Calculated properties

We ran r²SCAN with HSE06 band edges on a Ni vacancy (VNi) in half-Heusler ZrNiSn (space group F-43m, no. 216) (under the most favorable growth conditions for the defect) and found that its formation energy with Fermi level in mid gap is 1.03 eV.
When Sr2InAlO5 (space group Cmc2_1, no. 36) is calculated with r²SCAN, the distance to the next valence band is 0.00 eV.